Computed values

| compound | symmetry | theory | total magnetic moment per formula unit [μB] |
|---|---|---|---|
| tetragonal AgBI4 | P-42c, no. 112 | r²SCAN+rVV10 | 0.00 |
| ZrCl3 | P63/mcm | rVV10 | 0.00 |